YIrO4 in No. 14
functional: r2SCAN
unit cell volume: 553.9 Å³
number of atoms in the cell: 48
volume per atom: 11.54 Å³

LaPaO4 in I41/a
functional: HSE06
unit cell volume: 1676 Å³
number of atoms in the cell: 120
volume per atom: 13.97 Å³